Computed values

formula	space group	functional	result
rhombohedral In4Ga3P7	R3m	PBE	volume of the unit cell (hexagonal axes, 42 atoms) 1009 Å³
rhombohedral Sn2GeSi	R3m	r2SCAN+rVV10	volume of the unit cell (hexagonal axes) 334.3 Å³; number of atoms in the cell 12; volume per atom 27.86 Å³